First-principles data

According to optB86b-vdW, realgar (As4S4) (P2_1/c, no. 14) has a total spin moment of 0.00 μB per formula unit.
According to PBEsol, Mn3Sb (Pm-3m, no. 221) has a magnetic moment per formula unit of 6.00 μB.
According to PBE, SrVBi2 (I4/mmm, no. 139) (remark: another spin order may be lower) has a net moment of 2.96 μB/formula unit.
At the r²SCAN level, CaZr2Zn9 (R-3m) shows a magnetic moment per formula unit of 1.94 μB.